Calculations on UMoO5 (space group Pcca, orthorhombic) with r2SCAN+U yield a conduction-band effective mass of 12.00 m₀.

With r2SCAN meta-GGA, we obtain for PtInGa4 (space group P2_1/m, monoclinic) an electron occupation of the 5d subshell per platinum atom of 8.9, a barycentre of the filled part of the Pt 5d band referenced to the Fermi energy of -4.29 eV, an electron occupation of the 5s subshell per indium atom of 1.1, a barycentre of the filled part of the In 5s band referenced to the Fermi energy of -5.18 eV, an electron occupation of the 5p subshell per indium atom of 1.7 and a barycentre of the filled part of the In 5p band referenced to the Fermi energy of -4.40 eV.

With r2SCAN+rVV10, we obtain for CdSb2 (space group P4_32_12, tetragonal) an E_above_hull of 37 meV per atom, a cohesive energy Ec of 2.32 eV per atom, a ρ of 5.58 g/cm^3 and an E_form (SOC) of -0.018 eV per atom.

Calculations on FrMgSb (space group P4/nmm, tetragonal) with r2SCAN+rVV10 yield a m*_DOS (electrons) of 0.39 m₀, an effective conduction band density of states (300 K) of 6.2e+18 cm^-3, an energy separation between the two lowest conduction bands of 0.31 eV, an effective mass of holes of 0.65 m₀, a DOS effective mass m*_DOS (holes) of 1.8 m₀ and a valence band effective density of states Nv at 300 K of 6e+19 cm^-3.

Calculations on MgRh4Ge6 (space group I-42m, tetragonal) with r2SCAN meta-GGA yield a magnesium electric field gradient (Vzz) of 1.80 ×10²¹ V/m², a Mg quadrupolar asymmetry parameter ηQ of 0.00, a Mg quadrupolar coupling constant CQ (absolute value) of 8.65 MHz, a highest pure quadrupole resonance frequency of magnesium of 2.59 MHz, a rhodium electric field gradient (Vzz) of 3.47 ×10²¹ V/m² and a Rh quadrupolar asymmetry parameter ηQ of 0.98.

Calculations on LiCm(CN2)2 (space group P2_1/m, monoclinic) with r2SCAN meta-GGA yield a minimum C–N interatomic distance of 1.21 angstrom, a minimum Li–N interatomic distance of 2.05 angstrom and a closest curium–nitrogen separation of 2.50 angstrom.

With r2SCAN meta-GGA, we obtain for Sc2Mg3Ru (space group P4/mmm, tetragonal) an elastic constant C11 of 149 GPa, an elastic constant C12 of 18.8 GPa, an elastic constant C13 of 44.5 GPa, an elastic constant C33 of 61.0 GPa, an elastic constant C44 of 53.3 GPa and an elastic constant C66 of 21.7 GPa.

With r2SCAN meta-GGA, we obtain for schreibersite (Fe2NiP) a ρ of 7.52 g/cm^3, a formation energy with respect to competing phases of 19 meV per atom, a cohesive energy Ec of 4.66 eV per atom and a density of states at the Fermi level of 0.57 per eV per atom.

With r2SCAN meta-GGA, we obtain for BeZnGe2As4 (space group I-42m, tetragonal) a calculated Eg (direct) of 0.34 eV.

With r2SCAN meta-GGA, we obtain for rubidium diuranate (space group P2_1/c, monoclinic) an incompressibility of 64 GPa.

When CeN (Fm-3m) is measured, the formation enthalpy is -326.6 kJ/mol, or -1.692 eV/atom (298 K). Calculations on CeN (space group Fm-3m) with r2SCANh yield an enthalpy of formation of -1.7 eV per atom.

Calculations on R-3m Bi2Se3(0001) on P63mc InN(0001)A with r2SCAN+rVV10 with HSE06 band edges yield a ΔEv (Bi2Se3 relative to InN) of 0.94 eV.

Calculations on IrPd4Pt4 (space group I4/mmm) with r2SCAN meta-GGA yield a palladium electric field gradient (Vzz) of -0.60 ×10²¹ V/m², a Pd quadrupolar coupling constant CQ (absolute value) of 9.52 MHz and a highest pure quadrupole resonance frequency of palladium of 2.71 MHz.

With r2SCAN shifted to the HSE06 gap, we obtain for KCd2AtO6 (space group R3, rhombohedral) a calculated absorption onset relative to the band gap of 0.75 eV, a direct-transition absorption onset at α = 10 × 10⁴ cm⁻¹ of 2.86 eV, an optical absorption coefficient for vertical transitions at a wavelength of 589 nm of 0.31 per μm and a limiting efficiency of a 0.5-micrometre-thick solar cell based on the direct absorption spectrum of 12.3 %.

With r2SCAN meta-GGA, we obtain for FeSi-type RuGe (+2% [111] uniaxial strain, lateral dimensions fixed) a frequency of the lowest Γ-point optical mode (negative values denote imaginary frequencies) of 116.5 cm-1.

Calculations on Mg2Cd2Se3Te (space group Pm, monoclinic) with SCAN yield a directionally averaged hole effective mass (harmonic mean) of 0.354 m₀.

Calculations on CuAgSiSSe2 (space group P2_1, monoclinic) with DFT (PBEsol) yield a calculated band gap Eg of 0.7 eV.

With r2SCAN meta-GGA, we obtain for 121Sb Mössbauer spectroscopy of Sr4Sb6O19 (space group I23, cubic) an antimony isomer shift referenced to InSb of 8.28 mm/s, a Sb quadrupole coupling constant of -0.95 mm/s, an antimony electric field gradient (Vzz) of 2.17 ×10²¹ V/m² and a Sb quadrupolar asymmetry parameter ηQ of 0.13.

With r2SCAN + spin-orbit coupling, we obtain for Co2Rh (space group Cm) a magneto-crystalline anisotropy energy density K_MCA of 0.53 MJ/m³, an E_MAE of 0.060 meV per magnetic atom, a μ₀H_a of 0.90 T, a hardness parameter κ of 0.55, an upper bound on (BH)_max of 441 kJ/m³ and a spin magnetisation of 1.49 T.

With r2SCAN + spin-orbit coupling, we obtain for Sr6N2Te3 (space group I4/mmm, tetragonal) (remark: The undoped crystal's own electrons and holes change the coefficient by 10 μV/K or more up to 10¹⁸ per cm³ at 900 K, and the second set's often at heavier doping and lower temperature too. Those values hang on the gap, and on giving electrons and holes the same relaxation time. r2SCAN usually makes a gap too narrow. HSE06 gives these bands a gap of 1.59 eV) an intrinsic σ/τ at 600 K of 0.00028 ×10¹⁸ per Ω m s and an intrinsic σ/τ at 900 K of 0.016 ×10¹⁸ per Ω m s.

With r2SCAN meta-GGA, we obtain for the (100) surface of MgP2O6 (space group C2/c) (ending in 2 O over P and O) a height of occupied surface states above the valence-band maximum (VBM) of 2.44 eV and an isotropic surface stress f (tensile positive) of -0.3 N/m.

Calculations on Y2Ir6B (space group Fm-3m, cubic) with r2SCAN meta-GGA yield a 400–700 nm absorption cross section per volume of a sphere in water in the small-particle limit of 11 μm²/μm³ and a 700–1350 nm absorption cross section per volume of a sphere in water in the small-particle limit of 5.9 μm²/μm³.

Calculations on CrMn2Co3 (space group Cmmm) with r2SCAN + spin-orbit coupling yield a magneto-crystalline anisotropy energy density K_MCA of 0.070 MJ/m³, an E_MAE of 0.0050 meV per magnetic atom, a hardness parameter κ of 0.16, an upper bound on (BH)_max of 133 kJ/m³ and a spin magnetisation of 1.87 T.

With r2SCAN meta-GGA, we obtain for BaCa2MgPd (space group P4/mmm, tetragonal) a Re εr at 633 nm wavelength of -5.6 and an imaginary dielectric function ε2(633 nm) of 9.5.